Task: estimate the r2SCAN+rVV10, harmonic, at constant volume result for the sodium platinum telluride Na₂PtTe₂ (space group Cmc2₁).
Answer: lattice specific heat at 298 K in the harmonic approximation (r2SCAN) 121.0 J/(mol K)

Q: What does DFT (r2SCAN) give for cubic F₂Sr (space group Fm3̄m)?
A: The mean coefficient of linear thermal expansion at room temperature is 16.31 10⁻⁶/K, the mode-averaged Grüneisen parameter at room temperature is 1.601, the Cp at room temperature is 69.24 J/(mol K) and the entropy at 298.15 K is 80.19 J/(mol K).
When F2Sr (Fm-3m) is measured, the linear thermal expansion coefficient is 18 10⁻⁶/K (fluorite, 300 K), the Grüneisen parameter is 1.65 (high-temperature value, thermal expansion), the heat capacity is 69.9 J/(mol K) (polycrystal, cast) and the standard entropy is 82.1 J/(mol K) (298 K).

Task: estimate the DFT (r2SCAN) result for intermetallic NbFeRhIr (space group I4̄m2).
Answer: E above hull 32 meV/atom, cohesive energy of the solid 6.34 eV atom⁻¹, total DOS at the Fermi energy 0.46 per eV per atom, unenhanced Sommerfeld coefficient γ 4.28 mJ/(mol K²), ρ 12.71 g/cc and formation energy with SOC -0.423 eV atom⁻¹

Q: What does r2SCAN+U give for calcium-ferrite-type CaCr₂O₄?
A: The constant-volume heat capacity (Cv, 50 K) is 6.3 J/(mol K), the constant-volume heat capacity (Cv, 100 K) is 35.0 J/(mol K), the constant-volume heat capacity (Cv, 200 K) is 95.2 J/(mol K), the constant-volume heat capacity (Cv, 298 K) is 128.8 J/(mol K), the constant-volume heat capacity (Cv, 600 K) is 161.0 J/(mol K) and the constant-volume heat capacity (Cv, 1000 K) is 169.4 J/(mol K).
Experimentally, CaCr2O4 (phase not stated) has a heat capacity of 146.65 J/(mol K) (298 K).

Q: What does r2SCAN+rVV10 give for a-Sb₃₂Se₁₃Te₅₅ (remark: a learned potential made the glass)?
A: The phonon entropy at room temperature is 6.01 k_B per atom and the zero-point vibrational energy is 17.4 meV/atom.

Task: estimate the PBEsol+DMFT result for TaVWMo (space group Cmmm).
Answer: electronic specific-heat coefficient γ 7.540 mJ/(mol K²)

Task: estimate the DFT (r2SCAN) result for CrMnRh4Ga2 (space group P4/mmm).
Answer: E above hull 0.0 meV/atom, cohesive energy of the solid 4.87 eV atom⁻¹, total DOS at the Fermi energy 0.38 per eV per atom, unenhanced Sommerfeld coefficient γ 7.20 mJ/(mol K²) and ρ 10.02 g/cc

Q: What does DFT (r2SCAN) give for intermetallic Y₂PdZn₄Ga₃ (space group P4̄m2)?
A: The E above hull is 53 meV/atom, the cohesive energy of the solid is 3.21 eV atom⁻¹, the total DOS at the Fermi energy is 0.42 per eV per atom, the unenhanced Sommerfeld coefficient γ is 9.9 mJ/(mol K²) and the ρ is 7.00 g/cc.

Task: estimate the DFT (r2SCAN) result for CuH₄Na₂O₄ (space group Pna2₁).
Answer: constant-volume heat capacity (Cv, 50 K) 29 J/(mol K), constant-volume heat capacity (Cv, 100 K) 79 J/(mol K), constant-volume heat capacity (Cv, 200 K) 143 J/(mol K), constant-volume heat capacity (Cv, 298 K) 177 J/(mol K), constant-volume heat capacity (Cv, 600 K) 219 J/(mol K) and constant-volume heat capacity (Cv, 1000 K) 236 J/(mol K)

Q: What does DFT (r2SCAN) give for the scandium hafnium nickel germanide ScHf₂Ni₄Ge₄ (space group Immm)?
A: The E above hull is 0.0 meV/atom, the cohesive energy of the solid is 5.35 eV atom⁻¹, the total DOS at the Fermi energy is 0.54 per eV per atom, the unenhanced Sommerfeld coefficient γ is 13.9 mJ/(mol K²), the ρ is 9.47 g/cc and the formation energy with SOC is -0.728 eV atom⁻¹.

Task: estimate the DFT (r2SCAN) result for the lanthanum nickel phosphide LaNi₄P₂ (space group P4₂/mnm).
Answer: E above hull 95 meV/atom, cohesive energy of the solid 4.92 eV atom⁻¹, total DOS at the Fermi energy 0.87 per eV per atom, unenhanced Sommerfeld coefficient γ 14.28 mJ/(mol K²) and ρ 7.55 g/cc

Task: estimate the DFT (r2SCAN) result for Mg2InGa6 (space group Immm).
Answer: E above hull 47 meV/atom, cohesive energy of the solid 2.60 eV atom⁻¹, total DOS at the Fermi energy 0.31 per eV per atom, unenhanced Sommerfeld coefficient γ 6.57 mJ/(mol K²) and ρ 5.40 g/cc

Task: estimate the DFT (r2SCAN) result for the calcium manganese iridium phosphide Ca₂MnIr₄P₃ (space group P4̄m2).
Answer: E above hull 64 meV/atom, cohesive energy of the solid 5.49 eV atom⁻¹, total DOS at the Fermi energy 0.35 per eV per atom, unenhanced Sommerfeld coefficient γ 8.2 mJ/(mol K²), ρ 10.2 g/cc and formation energy with SOC -0.867 eV atom⁻¹

Task: estimate the DFT (r2SCAN) result for intermetallic FeIrCuZn (space group I4̄m2).
Answer: E above hull 83 meV/atom, cohesive energy of the solid 4.39 eV atom⁻¹, total DOS at the Fermi energy 0.47 per eV per atom, unenhanced Sommerfeld coefficient γ 4.40 mJ/(mol K²), ρ 12.06 g/cc and formation energy with SOC -0.091 eV atom⁻¹

Q: What does DFT (r2SCAN) give for intermetallic Y₃Cu₁₁ (space group Immm)?
A: The E above hull is 28 meV/atom, the cohesive energy of the solid is 4.12 eV atom⁻¹, the total DOS at the Fermi energy is 0.49 per eV per atom, the unenhanced Sommerfeld coefficient γ is 16.2 mJ/(mol K²) and the ρ is 7.41 g/cc.

Task: estimate the PBEsol+DMFT result for ordered TiBr₂.₅I₀.₅ (space group Amm2).
Answer: electronic specific-heat coefficient γ 19.556 mJ/(mol K²)

Q: What does DFT (r2SCAN) give for intermetallic Ba₆SrIr (space group C2/c)?
A: The E above hull is 0.0 meV/atom, the cohesive energy of the solid is 2.81 eV atom⁻¹, the total DOS at the Fermi energy is 0.79 per eV per atom, the unenhanced Sommerfeld coefficient γ is 14.88 mJ/(mol K²), the ρ is 3.96 g/cc and the formation energy with SOC is -0.149 eV atom⁻¹.

Task: estimate the DFT (r2SCAN) result for the titanium tungsten boride TiW₂B₂ (space group P4/mbm).
Answer: E above hull 67 meV/atom, cohesive energy of the solid 7.20 eV atom⁻¹, total DOS at the Fermi energy 0.19 per eV per atom, unenhanced Sommerfeld coefficient γ 2.25 mJ/(mol K²), ρ 12.9 g/cc and formation energy with SOC -0.582 eV atom⁻¹

Q: What does PBEsol+DMFT give for the strontium nickel phosphide SrNi₄P₂ (space group P4₂/mnm)?
A: The electronic specific-heat coefficient γ is 20.657 mJ/(mol K²).

Q: What does r2SCAN, harmonic, at constant volume give for Zn2Ge3O8 (space group C2/m)?
A: The lattice specific heat at 298 K in the harmonic approximation (r2SCAN) is 233 J/(mol K).

Task: estimate the DFT (r2SCAN) result for the strontium zinc carbide SrZnC (space group C2/m).
Answer: E above hull 55 meV/atom, cohesive energy of the solid 3.78 eV atom⁻¹, total DOS at the Fermi energy 0.40 per eV per atom, unenhanced Sommerfeld coefficient γ 2.85 mJ/(mol K²) and ρ 4.11 g/cc

Q: What does PBEsol+DMFT give for intermetallic Ru₂CuAl₆ (space group C2/m) (Immm atomic arrangement)?
A: The electronic specific-heat coefficient γ is 11.745 mJ/(mol K²).

Task: estimate the DFT (r2SCAN) result for L10-ordered GaMn.
Answer: constant-volume heat capacity (Cv, 50 K) 11.6 J/(mol K), constant-volume heat capacity (Cv, 100 K) 31.2 J/(mol K), constant-volume heat capacity (Cv, 200 K) 43.8 J/(mol K), constant-volume heat capacity (Cv, 298 K) 47.0 J/(mol K), constant-volume heat capacity (Cv, 600 K) 49.2 J/(mol K) and constant-volume heat capacity (Cv, 1000 K) 49.6 J/(mol K)

Task: estimate the DFT (r2SCAN) result for C₂FLa₂ (space group C2/c).
Answer: E above hull 3 meV/atom, cohesive energy of the solid 6.25 eV atom⁻¹, total DOS at the Fermi energy 0.23 per eV per atom, unenhanced Sommerfeld coefficient γ 2.75 mJ/(mol K²) and ρ 5.54 g/cc

Q: What does PBEsol+DMFT give for ZrCrSi4C6 (space group Pmm2) (-3% uniaxial strain along [001], other dimensions held)?
A: The electronic specific-heat coefficient γ is 12.80 mJ/(mol K²).

Q: What does DFT (r2SCAN) give for the manganese carbide Mn₄C (space group Pm3̄m)?
A: The E above hull is 0.0 meV/atom, the cohesive energy of the solid is 4.18 eV atom⁻¹, the total DOS at the Fermi energy is 0.42 per eV per atom, the unenhanced Sommerfeld coefficient γ is 4.95 mJ/(mol K²) and the ρ is 6.02 g/cc.

Task: estimate the DFT (r2SCAN) result for amorphous Ni51Cu30P19 (remark: a learned potential made the glass).
Answer: phonon entropy at room temperature 3.63 k_B per atom and zero-point vibrational energy 37.8 meV/atom

Task: estimate the PBEsol+DMFT result for the palladium tin antimonide PdSnSb₂ (space group Cmmm).
Answer: electronic specific-heat coefficient γ 5.364 mJ/(mol K²)

Q: What does DFT (r2SCAN) give for the europium ruthenium boride EuRu₄B₄ (space group I4₁/acd)?
A: The E above hull is 59 meV/atom, the cohesive energy of the solid is 6.19 eV atom⁻¹, the total DOS at the Fermi energy is 0.88 per eV per atom, the unenhanced Sommerfeld coefficient γ is 18.63 mJ/(mol K²) and the ρ is 9.44 g/cc.

Q: What does DFT (r2SCAN) give for the copper manganese protactinium sulfide CuMn₄PaS₈ (space group R3m)?
A: The E above hull is 37 meV/atom, the cohesive energy of the solid is 4.45 eV atom⁻¹, the total DOS at the Fermi energy is 0.36 per eV per atom, the unenhanced Sommerfeld coefficient γ is 12.0 mJ/(mol K²), the ρ is 4.60 g/cc and the formation energy with SOC is -1.113 eV atom⁻¹.

Task: estimate the r2SCAN+rVV10 result for the francium molybdenum sulfide Fr₃MoS₄ (space group Pmmn).
Answer: E above hull 0.0 meV/atom, total DOS at the Fermi energy 0.40 per eV per atom, unenhanced Sommerfeld coefficient γ 7.52 mJ/(mol K²), ρ 5.16 g/cc and formation energy with SOC -1.173 eV atom⁻¹

Q: What does DFT (r2SCAN) give for intermetallic Sr₃Ir₇Ga₂ (space group R3̄m)?
A: The E above hull is 0.0 meV/atom, the cohesive energy of the solid is 5.55 eV atom⁻¹, the total DOS at the Fermi energy is 0.40 per eV per atom, the unenhanced Sommerfeld coefficient γ is 11.4 mJ/(mol K²), the ρ is 13.24 g/cc and the formation energy with SOC is -0.463 eV atom⁻¹.